DFT results

PET-MAD-S 1.6 (machine-learned potential) predicts that SnZnS2 (tin zinc sulfide) in P3m1, No. 156 has a unit cell volume (Z = 1) of 92.05 Å³.
r2SCAN predicts that LiGeF5 in C2/c, No. 15 has a unit cell volume (28 atoms) of 340.8 Å³ and a volume per atom of 12.17 Å³.
PET-OMat-S (machine-learned potential) predicts that V6GaPb intermetallic in Pm-3, No. 200 has a unit cell volume of 118.8 Å³, a number of atoms in the cell of 8 and a volume per atom of 14.85 Å³.
PBEsol gives Y2ZnHfO6 (yttrium zinc hafnium oxide) in C2/m, No. 12 a unit cell volume of 248.0 Å³ and a number of atoms in the cell of 20.